According to r2SCAN with HSE06 band edges, N on O's site in LiNbO3-type ZnTiO3 [R3c] has a number of unpaired electrons per defect of charge +3 of 2, a number of unpaired electrons per defect of charge +1 of 0.00, a number of unpaired electrons per defect of charge 0 of 1 and a number of unpaired electrons per defect of charge -1 of 0.00.

At the r2SCAN+rVV10 with HSE06 band edges level, Sn on Sb's site in MgSnSb2 [I-42d] shows a number of unpaired electrons per defect of charge 0 of 1 and a number of unpaired electrons per defect of charge -1 of 0.00.